First-principles data

| crystal | symmetry | functional | result |
|---|---|---|---|
| TiHfGe | R3m | GGA-PBEsol | density 8.602 g/cm³; mean distance to the nearest neighbour 2.532 Å; lattice constant a 3.646 Å; lattice constant c 15.04 Å; mean distance from the Ge site to its 6 nearest neighbours 2.560 Å |
| Rb2Sn2O3 | C2/m | GGA-PBE | density 4.40 g/cm³; energy above competing phases -67 meV/atom; cohesive energy 3.88 eV/atom |
| Y3Cu5Be2Si5 | Imm2 | GGA-PBE | density 5.37 g/cm³; energy above competing phases 32 meV/atom; cohesive energy 4.56 eV/atom; states at Fermi level 0.25 per eV per atom |
| Sc2CSe | P63/mmc | r2SCAN+rVV10 | density 4.62 g/cm³; cohesive energy 6.13 eV/atom; states at Fermi level 0.055 per eV per atom |